Calculated properties

Formula; Space group; Theory; Number of 2p electrons per boron atom in filled states; Barycentre of the filled part of the B 2p band referenced to the Fermi energy [eV]
tetragonal zirconium iridium aluminum boride (Zr2Ir5AlB2); No. 127; r2SCAN; 2.6; -5.61